First-principles data

According to BLYP, Ga$_3$Nb$_5$ [I4/mcm] has a cell volume V (32 atoms) of 567.0 Å³. At the vdW-DF2 level, SnIn$_2$F$_4$ [I4/mmm] shows a cell volume V (Z = 2) of 304.3 Å³. According to r2SCAN+U+rVV10, NiBi$_3$O$_6$ [P2$_1$/c] has a cell volume V of 269.8 Å³ and a number of atoms in the cell of 20. At the r2SCAN+D4 level, Rb$_2$TeS$_2$F$_4$ [C2/m] shows a cell volume V of 399.0 Å³, a number of formula units Z of 2 and a volume per atom of 22.17 Å³. According to r2SCAN, FeSi-type OsSi [P213] has a cell volume V (Z = 4) of 107.8 Å³. At the r2SCAN level, Hg4S3Se [I4/mmm] shows a cell volume V of 346.6 Å³ and a number of formula units Z of 2. At the r2SCAN level, GaInS$_3$ [I4/mcm] shows a cell volume V of 408.7 Å³ and a number of formula units Z of 4. According to rSCAN, InCuSb [P4/nmm] has a cell volume V of 133.3 Å³ and a number of formula units Z of 2. At the PBEsol level, In$_2$GeSiO$_7$ [Cm] shows a cell volume V of 274.6 Å³, a number of atoms in the cell of 22 and a volume per atom of 12.48 Å³. At the PBEsol level, SrCu2SiS4 [I-4] shows a cell volume V (16 atoms) of 330.3 Å³. According to r2SCAN+D3(BJ), Ba2H3Br [P-3m1] has a cell volume V (Z = 1) of 128.7 Å³ and a volume per atom of 21.45 Å³. According to r2SCAN, Na2Cr2O7 [P-1] has a cell volume V of 312.6 Å³ and a number of formula units Z of 2.